Calculated properties

Hf2CuGe4 in Cmcm was studied in r2SCAN+rVV10, where its total magnetic moment equals 0.00 μB per formula unit.